GeV₃OS₄ (space group P1̄) | r²SCAN+rVV10 | volume 17.9 Å^3/atom
CdOH (space group C2/m) | r²SCAN+rVV10 | volume 13.3 Å^3/atom
CsAgPo (space group P4/nmm) | SOGGA | volume 35.7 Å^3/atom
HfNi₆Sn (space group P6̄m2) | HSE12 | volume 12.4 Å^3/atom
CoV₃O₈ (space group Iba2) | r²SCAN+U | volume 12.3 Å^3/atom
ScInAl2N4 (space group Cmmm), at 6 GPa | MACE-MPA-0 (machine-learned potential) | volume 10.3 Å^3/atom
Ti₂Al₂C₃ (space group C2/m) | r2SCAN meta-GGA | volume 11.3 Å^3/atom
BaSrTl₄O₄ (space group P2/m) | rVV10 | volume 22.3 Å^3/atom